Computed values

| Crystal | Symmetry | Method | Result |
|---|---|---|---|
| Al₂K₂SeS₃ | P1, No. 1 | HSE | unit cell volume 227.6 Å³; number of atoms in the cell 8; volume per atom 28.45 Å³ |
| Ni6Fe4CoPt | P1 | EAM (force field) | unit cell volume (Z = 1) 134.7 Å³ |